## CuMn3O8 in R-3m, rhombohedral
r2SCAN+U+rVV10 results
absorptance averaged over the solar spectrum in the opaque limit: 73 %
visible light transmittance of a 10 nm film: 66 %
energy width ΔE of the hyperbolic window: 0.09 eV
mean imaginary part of the interband dielectric function from 800 to 2500 nm: 4.0

## HfFeSi2 in Pnma, orthorhombic
DFT-r2SCAN results
Fermi-level density of states g(E_F) in the presence of SOC: 0.19 per eV per atom
cohesive energy including spin-orbit coupling: 5.52 eV per atom